First-principles data

Q: What does r²SCAN give for Al<sub>2</sub>Bi<sub>2</sub>Sr<sub>3</sub>O<sub>3</sub> [R32]?
A: The magnetic moment is 0.00 μB/formula unit.

Q: What does r²SCAN give for CuRhZr<sub>4</sub> [P4/mmm]?
A: The magnetic moment is 0.00 μB/formula unit.

Q: What does r2SCAN+D4 give for SbB<sub>3</sub>O<sub>6</sub> [C2]?
A: The magnetic moment is 0.00 μB/formula unit.

Task: estimate the rVV10 result for TaV2WTe8 [Imm2] (remark: another spin order may be lower).
Answer: magnetic moment 1.84 μB/formula unit

Q: What does r2SCAN+rVV10 give for GaZn<sub>2</sub>LiO<sub>4</sub> [I-4]?
A: The magnetic moment is 0.00 μB/formula unit.

Q: What does r²SCAN give for Co<sub>2</sub>Na<sub>5</sub>S<sub>4</sub>Br [I4mm]?
A: The magnetic moment is 0.00 μB/formula unit.

Task: estimate the r2SCAN+rVV10 result for Zn<sub>2</sub>GaO<sub>6</sub>As [P2<sub>1</sub>/m].
Answer: magnetic moment 0.00 μB/formula unit

Q: What does vdW-DF-cx give for VBa<sub>3</sub>O<sub>5</sub> [I4/mcm] (remark: other calculations of this phase find no net moment)?
A: The magnetic moment is 1.00 μB/formula unit.